{"formula": "Sr2InTaO6", "sg": "C2/m", "case": "Pm on Sr's site, in the growth that favours it most", "xc": "r2SCAN with HSE06 band edges", "formation energy ΔEf with the Fermi level at the center of the bandgap [eV]": -0.25}
{"formula": "Er7C2NI12", "sg": "P-1", "xc": "r2SCAN+rVV10", "me* (3° from [111]) [m_0]": 0.95, "me* (21° from [11−1]) [m_0]": 1.5, "me* (11° from [1−10]) [m_0]": 12}
{"formula": "Zr5CuSn3(0001) slab", "sg": "P63/mcm", "case": "a half-occupied layer of Zr2Cu termination above Zr3Sn3", "xc": "r2SCAN meta-GGA", "surface energy γ [J/m²]": 1.6}
{"formula": "CrB-type ThPt", "xc": "r2SCAN meta-GGA", "λep": 0.35, "proportion of the total e-ph coupling strength λ carried by the three lowest-lying branches [%]": 49, "superconducting Tc [K]": 0.00, "superconducting critical temperature Tc (anisotropic calculation) [K]": 0.00, "phonon-enhanced Sommerfeld coefficient [mJ/(K² mol of formula units)]": 4.0, "N(EF) for both spins [per eV per atom]": 0.63, "expt.": "superconducting temperature = 0.44 K (B_f)"}
{"formula": "Zr3Pd4Zn4", "sg": "Immm", "xc": "r2SCAN meta-GGA", "ρλ along the worst axis [×10⁻¹⁶ Ω m²]": 30.6}
{"formula": "ZnCoF6", "sg": "Fm-3m", "xc": "r2SCAN meta-GGA", "atomic volume [A^3/atom]": 14}
{"formula": "ilmenite-type MnGeO3", "xc": "HSE06, on the structure from r2SCAN+U, of the electrons alone, at long wavelengths", "n_max − n_min": 0.036, "index of refraction (n)": 1.968, "expt.": "MnGeO3 (orthopyroxene (enstatite type), Pbca): refractive index = 1.833 (single crystal, at 589 nm, middle principal value)"}
{"formula": "SrAu2Ga", "sg": "R-3m", "xc": "mBEEF", "calculated energy band gap [eV]": 0.0}
{"formula": "NaCrGe2O6", "sg": "C2/c", "xc": "r2SCAN+U and HSE06", "high-frequency dielectric constant": 3.41, "ε_ionic": 4.85, "index of refraction (n)": 1.85, "n_max − n_min": 0.029, "reflectance in the transparent region below the gap": 0.089, "αe [Å³ per formula unit]": 12.2}
{"formula": "β-BiI", "sg": "C2/m", "xc": "r2SCAN+rVV10 shifted to the HSE06 gap", "refractive index in the long-wavelength limit": 3.11, "high-frequency dielectric constant": 9.67, "589 nm refractive index": 3.80, "long-wavelength refractive-index anisotropy": 0.290, "optical birefringence at 589 nm": 0.288, "direct absorption onset at α = 1 μm⁻¹ [eV]": 1.30}
{"formula": "NiP2O7", "sg": "C2", "xc": "r2SCAN+U shifted to the HSE06 gap", "calculated absorption edge offset above Eg [eV]": 0.02, "direct absorption onset at α = 10 μm⁻¹ [eV]": 1.44, "α_direct at λ = 589 nm [per μm]": 37, "ideal solar cell efficiency for a 0.5 μm thick absorber with direct absorption only [%]": 32.9}
{"formula": "Nd3RuO7", "sg": "Amm2", "xc": "r2SCAN meta-GGA", "hole effective mass along b [m_0]": 7.5, "mh* (∥ c) [m_0]": 11}